TaNbAuC [R3m] by r²SCAN => CIE L* 76, CIE 1976 a* coordinate 2, b* value 3, chroma C* 3
Ca5Sb2As2(001) surface [#64], terminated by 2 Ca, with Sb beneath by r2SCAN+rVV10 => displacement of surface calcium atoms away from the middle of the slab -0.25 Å
cubic lanthanum aluminate (110) with a cubic tantalum carbide (100) overlayer by r2SCAN+rVV10 => closest atomic contact across the interface 2.08 Å, interfacial dipole 0.38 eV
RePd2 [Cmcm] by GGA-PBEsol (remark: without LO-TO splitting) => highest Γ-point phonon frequency 246 cm⁻¹